When potassium tribromide (Pnnm, orthorhombic) is calculated with r2SCAN+rVV10, the computed band gap volume deformation potential is 0.36 eV, the pressure coefficient of the energy gap (dE_g/dp) is -31.7 meV per GPa and the computed change in the minimum direct gap per unit volumetric strain is 0.47 eV.